Simulation summary

Formula	Space group	Theory	Result
Na2WO2F4	C2/m	r2SCAN+D3(BJ)	unit-cell volume (18 atoms) 261.1 Å³
CoPdSi2	P2_1/m	PBE	volume of the conventional unit cell 106.8 Å³; number of formula units Z 2